Formula; Symmetry; System; Functional; Remark; Maximum PF/τ at 300 K [×10¹⁰ W/(m K² s)]; Maximum PF/τ at 600 K [×10¹⁰ W/(m K² s)]; Maximum PF/τ at 900 K [×10¹⁰ W/(m K² s)]
hexagonal intermetallic YMgAl; #189; mobile holes (h⁺); r2SCAN + spin-orbit coupling; The undoped crystal's own electrons and holes change the coefficient by 10 μV/K or more up to 10²¹ per cm³ at 300 K, up to 10²¹ at 600 K and up to 10²¹ at 900 K, and the second set's often at heavier doping and lower temperature too. Those values, of which some even have their sign reversed, hang on the overlap, and on giving electrons and holes the same relaxation time. r2SCAN can close a real gap. HSE06 gives these bands no gap; 1.8; 4.1; 4.1